Computed values

Formula & Space group & Functional & Result \\
\hline
InSiTe$_{3}$ & C2/m, no. 12 & r²SCAN+rVV10 & phonon free energy F$_{ph}$(50 K) 25 meV/atom; phonon free energy F$_{ph}$(100 K) 19 meV/atom; phonon free energy F$_{ph}$(200 K) -8 meV/atom; phonon free energy F$_{ph}$(298 K) -46 meV/atom; phonon free energy F$_{ph}$(600 K) -205 meV/atom; phonon free energy F$_{ph}$(1000 K) -475 meV/atom \\
Cu3TiTe2Se2 & Cmm2 & r²SCAN & number of electrons in occupied 3d states per Cu atom 9.7; Cu 3d-band center vs. E$_{F}$ (occupied states) -2.33 eV; number of electrons in occupied 3d states per Ti atom 2.9; Ti 3d-band center vs. E$_{F}$ (occupied states) -1.95 eV; number of electrons in occupied 5s states per Te atom 1.8; Te 5s-band center vs. E$_{F}$ (occupied states) -11.09 eV \\